Computed values

When Y2Bi2O (C2/m) is calculated with r2SCAN+rVV10, the unscreened Drude ħω_p is 2.50 eV, the lowest unscreened intraband plasma energy over electric-field directions is 1.16 eV, the lowest-energy plasmon is 14.01 eV, the solar energy absorption of an opaque layer is 58 %, the visible transmittance T_vis at a film thickness of 10 nm is 32 % and the hyperbolic window width is 0.23 eV.
We ran DFT (r2SCAN) on BiPd6Mg5 (#65) and found that its unscreened Drude ħω_p is 5.25 eV, its lowest-energy plasmon is 11.72 eV, its −ε′/ε″ (633 nm) is 0.73, its solar energy absorption of an opaque layer is 31 %, its visible transmittance T_vis at a film thickness of 10 nm is 38 % and its hyperbolic window width is 0.00 eV.
When Mg2Ag4In3 (R-3m) is calculated with DFT (r2SCAN), the unscreened Drude ħω_p is 6.38 eV, the lowest unscreened intraband plasma energy over electric-field directions is 6.28 eV, the lowest-energy plasmon is 9.93 eV, the −ε′/ε″ (633 nm) is 0.45, the solar energy absorption of an opaque layer is 30 % and the visible transmittance T_vis at a film thickness of 10 nm is 17 %.
When Y2Ni4Ge3P (P4mm) is calculated with DFT (r2SCAN), the unscreened Drude ħω_p is 4.56 eV, the lowest unscreened intraband plasma energy over electric-field directions is 4.02 eV, the lowest-energy plasmon is 17.28 eV, the solar energy absorption of an opaque layer is 46 %, the visible transmittance T_vis at a film thickness of 10 nm is 36 % and the hyperbolic window width is 0.00 eV.
We ran DFT (r2SCAN) on Pd3Mg2Ca (#123) and found that its unscreened Drude ħω_p is 6.17 eV, its lowest unscreened intraband plasma energy over electric-field directions is 5.90 eV, its −ε′/ε″ (633 nm) is 0.99, its solar energy absorption of an opaque layer is 26 %, its visible transmittance T_vis at a film thickness of 10 nm is 42 % and its hyperbolic window width is 0.00 eV.
When Sn2InY (#123) is calculated with DFT (r2SCAN), the unscreened Drude ħω_p is 7.07 eV, the lowest unscreened intraband plasma energy over electric-field directions is 6.93 eV, the lowest-energy plasmon is 13.27 eV, the −ε′/ε″ (633 nm) is 0.76, the solar energy absorption of an opaque layer is 25 % and the visible transmittance T_vis at a film thickness of 10 nm is 19 %.
When Y4SnC2Bi (#187) is calculated with DFT (r2SCAN), the unscreened Drude ħω_p is 4.18 eV, the lowest unscreened intraband plasma energy over electric-field directions is 0.71 eV, the lowest-energy plasmon is 13.73 eV, the −ε′/ε″ (633 nm) is 0.07 and the solar energy absorption of an opaque layer is 48 %.
When RhGeSb (#14) is calculated with DFT (r2SCAN), the unscreened Drude ħω_p is 3.83 eV, the lowest unscreened intraband plasma energy over electric-field directions is 3.09 eV, the lowest-energy plasmon is 17.25 eV, the solar energy absorption of an opaque layer is 45 %, the visible transmittance T_vis at a film thickness of 10 nm is 25 % and the hyperbolic window width is 0.00 eV.
We ran DFT (r2SCAN) on Co2SrB2 (#139) and found that its unscreened Drude ħω_p is 2.72 eV, its lowest unscreened intraband plasma energy over electric-field directions is 2.06 eV, its lowest-energy plasmon is 13.01 eV, its solar energy absorption of an opaque layer is 58 %, its visible transmittance T_vis at a film thickness of 10 nm is 43 % and its hyperbolic window width is 0.00 eV.
When NiLaSb (#186) is calculated with DFT (r2SCAN), the unscreened Drude ħω_p is 2.18 eV, the lowest unscreened intraband plasma energy over electric-field directions is 1.35 eV, the lowest-energy plasmon is 13.03 eV, the solar energy absorption of an opaque layer is 54 %, the visible transmittance T_vis at a film thickness of 10 nm is 37 % and the hyperbolic window width is 0.11 eV.
When ordered Hf3In0.5Ga0.5 (#123) is calculated with DFT (r2SCAN), the unscreened Drude ħω_p is 3.44 eV, the lowest unscreened intraband plasma energy over electric-field directions is 3.30 eV, the lowest-energy plasmon is 16.89 eV, the −ε′/ε″ (633 nm) is 0.30, the solar energy absorption of an opaque layer is 38 % and the visible transmittance T_vis at a film thickness of 10 nm is 21 %.
When Ni21Ta2B6 (#225) is calculated with DFT (r2SCAN), the unscreened Drude ħω_p is 2.74 eV, the solar energy absorption of an opaque layer is 40 %, the visible transmittance T_vis at a film thickness of 10 nm is 20 % and the avg. Im ε_inter for λ from 800 to 2500 nm is 43.
We ran DFT (r2SCAN) on Ni5Ga3Sn2 (Cmcm) and found that its unscreened Drude ħω_p is 4.62 eV, its lowest unscreened intraband plasma energy over electric-field directions is 3.80 eV, its lowest-energy plasmon is 16.07 eV, its solar energy absorption of an opaque layer is 43 %, its visible transmittance T_vis at a film thickness of 10 nm is 32 % and its hyperbolic window width is 0.00 eV.
When Au5AgCa4 (#123) is calculated with DFT (r2SCAN), the unscreened Drude ħω_p is 5.38 eV, the lowest unscreened intraband plasma energy over electric-field directions is 4.72 eV, the lowest-energy plasmon is 10.49 eV, the −ε′/ε″ (633 nm) is 0.81, the solar energy absorption of an opaque layer is 33 % and the visible transmittance T_vis at a film thickness of 10 nm is 43 %.
We ran DFT (r2SCAN) on Pt6PdMg2 (#136) and found that its unscreened Drude ħω_p is 3.01 eV, its lowest unscreened intraband plasma energy over electric-field directions is 2.86 eV, its −ε′/ε″ (633 nm) is 0.32, its solar energy absorption of an opaque layer is 33 %, its visible transmittance T_vis at a film thickness of 10 nm is 15 % and its hyperbolic window width is 0.00 eV.
When FeCo2Si (#123) is calculated with DFT (r2SCAN), the unscreened Drude ħω_p is 5.24 eV, the lowest unscreened intraband plasma energy over electric-field directions is 5.19 eV, the lowest-energy plasmon is 19.66 eV, the solar energy absorption of an opaque layer is 46 %, the visible transmittance T_vis at a film thickness of 10 nm is 17 % and the hyperbolic window width is 0.00 eV.